Simulation summary

Formula	Space group	Method	Reflectance (λ = 450 nm) [%]	Reflectance (λ = 550 nm) [%]	Reflectance (λ = 633 nm) [%]	Reflectance (λ = 650 nm) [%]
CoNiSi4	P4/mmm	DFT-r2SCAN	41	35	30	29
Sc2RuGa2	C2/m	DFT-r2SCAN	47	51	55	56
Zr3CNS	P-3m1	DFT-r2SCAN	42	59	64	65
Sc3PtZn3Si2	P-62m	DFT-r2SCAN	51	49	51	51
Ba3Mg3In8	Immm	DFT-r2SCAN	64	63	62	61
YCo4Sn2Ge4	I-42m	DFT-r2SCAN	50	53	52	51
HfRhIrGa	I-4m2	DFT-r2SCAN	46	46	51	53
Y4AgTeSe2	P2/m	r²SCAN+rVV10	27	43	46	47
TiCrCo	Imma	DFT-r2SCAN	59	59	61	61
Sc2TiNi3	Immm	DFT-r2SCAN	46	47	52	52
Sc6Rh2Sn	Immm	DFT-r2SCAN	46	48	54	54
TmAl2	Fd-3m	DFT-r2SCAN	62	67	63	62
Mg8ZnIn5	I-4	DFT-r2SCAN	85	84	84	84
Ta2WCu	P4/mmm	DFT-r2SCAN	53	52	60	60
CaAlSn	P63/mmc	DFT-r2SCAN	56	57	56	56
YHf4Ru5	P4/mmm	DFT-r2SCAN	43	50	55	55
YPdZnGe2	I-4m2	DFT-r2SCAN	50	47	51	51
MgRu2Si2	I4/mmm	DFT-r2SCAN	47	54	59	59
La3AgN3	P4/mmm	DFT-r2SCAN	26	22	22	22
Mg3Cu4Al2	C2/m	DFT-r2SCAN	67	70	70	70
MgNiPdAl	F-43m	DFT-r2SCAN	45	45	54	57
Zr2TiZn5	I4/mmm	DFT-r2SCAN	51	52	56	57
hexagonal close-packed Pd	-	DFT-r2SCAN	65	66	68	69
LiIr3	Imm2	DFT-r2SCAN	68	64	66	66
VFe6Al	P4/mmm	DFT-r2SCAN	60	55	53	53
ScRu3Sn2	P-3m1	DFT-r2SCAN	44	46	47	46
MgZn2-type TmOs2	-	DFT-r2SCAN	57	62	63	62
Hf2AlGe3	Amm2	DFT-r2SCAN	52	53	50	50
La2PdPtGe4	Amm2	DFT-r2SCAN	45	48	50	50
SrNiSiN	P4/nmm	DFT-r2SCAN	26	35	35	36
Sr2Pd	Pnma	DFT-r2SCAN	37	49	59	61
BaCu4As2	R-3m	DFT-r2SCAN	43	47	47	46